DFT results

Compound & Space group & Functional & Result \\
\hline
rock salt hafnium nitride & Fm-3m & DFT-PBE & cell volume (Z = 4) 94.12 Å³; volume per atom 11.77 Å³ \\
PbAl7 & P4/mmm & DFT-PBEsol & unit cell volume 146.9 Å³; number of formula units Z 1 \\
hexagonal barium manganite (BaMnO$_3$) & P6$_3$mc & optB86b-vdW & volume of the unit cell (10 atoms) 133.2 Å³ \\
Zn5S4Se & Imm2 & Stillinger-Weber (force field) & conventional cell volume 410.4 Å³; number of formula units Z 2; volume per atom 20.52 Å³ \\
TlSiP & R3m & DFT-r2SCAN & cell volume (hexagonal axes, Z = 6) 444.1 Å³ \\
Sr8BiSb3I4 & R-3m & r2SCAN+rVV10 & volume of the conventional unit cell (hexagonal axes) 1897 Å³; number of formula units Z 3 \\
V2SbS & R3m & DFT-r2SCAN & cell volume V (hexagonal axes) 195.0 Å³; number of atoms in the cell 12 \\
Cu2TiF6 & P-31m & MS1 & volume of the unit cell (9 atoms) 108.8 Å³ \\
rhombohedral As$_8$Te$_3$ & R-3m & r2SCAN+D4 & volume of the conventional unit cell (hexagonal axes, Z = 3) 811.1 Å³; volume per atom 24.58 Å³ \\
hexagonal vanadium diboride & - & DFT-PBE & volume of the conventional unit cell 23.57 Å³; number of formula units Z 1; volume per atom 7.857 Å³ \\
tetragonal AlDy$_2$Ge$_2$ & P4/mbm & DFT-PBE & unit cell volume 212.5 Å³; number of formula units Z 2 \\
monoclinic Hg$_3$S$_2$Se$_4$Zn$_3$ & Cm & Stillinger-Weber (force field) & cell volume V 585.4 Å³; number of formula units Z 2 \\
monoclinic Cd$_3$Hg$_3$S$_3$Se$_2$Te & Cm & DFT-r2SCAN & unit cell volume 679.1 Å³; number of atoms in the cell 24 \\
rhombohedral ClGaS & R3m & vdW-DF3-opt1 & unit cell volume (hexagonal axes, 9 atoms) 205.9 Å³ \\
tetragonal Pd$_2$Sc$_3$Zr & P4/mmm & PET-OMat-S (machine-learned potential) & volume of the unit cell (Z = 1) 120.0 Å³ \\
tetragonal BaLaN$_5$Zr$_2$ & P4/mmm & DFT-r2SCAN & unit cell volume (9 atoms) 147.1 Å³; volume per atom 16.34 Å³ \\